Simulation summary

When anti-ThCr2Si2-type La2BiO2 (-0.8% biaxial strain in the (001) plane) is calculated with HSE06, the lowest optical phonon frequency at Γ (imaginary shown as negative) is 58.08 cm⁻¹.
We ran r2SCAN on the barium palladium gallium germanide BaPdGaGe2 in I-4m2, No. 119 and found that its electric field gradient V_zz at Ge is -7.57 ×10²¹ V/m², its η_Q(Ge) is 0.86, its Ge NQCC (absolute value) is 35.9 MHz and its highest zero-field quadrupole resonance frequency of the Ge nuclei is 5.60 MHz.
When P42/mnm ZnF2(100) on P3121 GeO2(10-11) is calculated with r²SCAN+rVV10, the minimum interfacial distance is 1.76 angstrom.
When Ba4Y2Cu5FeO14 in Cmmm, No. 65 is calculated with r²SCAN+U, the bulk modulus B_0 is 124 GPa.
When C5H10ClNO in P212121, No. 19 is calculated with r²SCAN+rVV10, the effective mass of electrons is 4.70 mₑ.
We ran r2SCAN on YAgO2 in R-3m and found that its frequency of the strongest IR mode is 318 cm⁻¹, its intensity of the strongest infrared line is 1594 km/mol, its total integrated IR intensity is 2527 km/mol and its ω_LO,max is 647 cm⁻¹.
When the cesium rubidium manganese bromide CsRbMn2Br6 in P-6m2, No. 187 is calculated with HISS (remark: not the ground state), the theoretical E_gap is 4.66 eV.
We ran r²SCAN+U+rVV10 on C18H30Ni2O24Zn in C2 and found that its energy above hull (E_hull) is 85 meV atom⁻¹ and its mass density is 2.07 g/cm^3.
We ran r2SCAN on the Zr-Ag compound Zr2Ag in I4/mmm, No. 139 and found that its mass density is 7.54 g/cm^3, its signed distance to the hull of all other phases (positive above) is -16 meV atom⁻¹, its E_coh is 4.85 eV atom⁻¹ and its density of states at the Fermi energy is 0.53 per eV per atom.
When the strontium tin iodide Sr2SnI6 in R-3m, No. 166 is calculated with PET-OMAD-S+D3(BJ) (machine-learned potential), the lowest optical phonon frequency at Γ (imaginary shown as negative) is 18.35 cm⁻¹.
When La(Hf)–La(Hf) in hafnium zirconate (HfZrO4) in Pc, No. 7 (an ordered alloy) is calculated with PBE0 (remark: the host may rearrange around La_Hf–La_Hf(+2); La_Hf–La_Hf can rearrange into a lower defect), the metastable ε(1+/2+) − E_v is 0.92 eV.
We ran HSE06 with spin–orbit coupling on p-type carriers in AsP3 in Cm, No. 8 and found that its S (900 K, doping 1e+18 cm⁻³) is -110 μV/K, its S (900 K, doping 1e+19 cm⁻³) is 221 μV/K, its S (900 K, doping 1e+20 cm⁻³) is 232 μV/K and its S (900 K, doping 1e+21 cm⁻³) is 70 μV/K.